Simulation summary

Within r²SCAN+U, RaCoF<sub>6</sub> (C2/m, no. 12) is found to have an energy above hull of 0.0 meV/atom, a density of 5.77 g/cm³ and a formation energy with spin-orbit coupling of -2.772 eV/atom.

Within r²SCAN+U, NiP<sub>4</sub>O<sub>11</sub> (P2<sub>1</sub>/c, no. 14) is found to have an energy above hull of 0.0 meV/atom and a density of 2.86 g/cm³.